First-principles data

the bands' velocities (r²SCAN, with PBEsol's spin-orbit correction) run on cubic ordered Hf0.25Ti0.75N [Pm-3m, No. 221] finished: plasma energy in r2SCAN, with any correction for spin-orbit coupling = 7.61 eV